PbHg3SeTe3 (Pmm2), on the lattice of PbCd3SeTe3 by HSE06 hybrid DFT -> average nearest-neighbour interatomic distance 2.805 Å, ⟨d_NN⟩ (Hg site, 4-fold coordination) 2.827 Å
C₄H₆CdClN₃O₃S (P-1) by r²SCAN+rVV10 -> average QTAIM charge of Cl -0.67 e
BaSrCr₂O₈ (barium strontium chromium oxide) (R-3) by r2SCAN meta-GGA -> pressure derivative of the band gap -4.6 meV/GPa, calculated bandgap volume deformation potential α_V 0.21 eV, bulk modulus 46.2 GPa
ordered Sn₀.₁₂₅Ge₀.₂₅Si₀.₆₂₅ (P3m1), V_Sn× defect (next to 3 Ge and 1 Si), 48-atom cell by r2SCAN meta-GGA -> mean outward displacement of first-shell atoms from the defect site -0.520 Å, maximum host-atom displacement 0.634 Å
In₅N₂As₂Sb (R3m), +1% uniaxial strain along [0001] by DFT (PBEsol) -> strain energy 0.715 meV atom⁻¹, uniaxial stress (+ tensile, − compressive) 1.014 GPa
Li3BaP2 (C2/m) by r2SCAN meta-GGA -> V_zz(Ba) 4.20 ×10²¹ V/m², asymmetry parameter of the electric field gradient at Ba 0.80, size of the Ba NMR quadrupolar coupling C_Q 24.0 MHz, frequency of the uppermost Ba NQR line 13.2 MHz
intermetallic SrPt₄Bi (F-43m) by r2SCAN meta-GGA -> calculated band gap including spin-orbit coupling 0.00 eV
intermetallic SrY₄Al₅ (P4/mmm) by r2SCAN meta-GGA -> B_0 56 GPa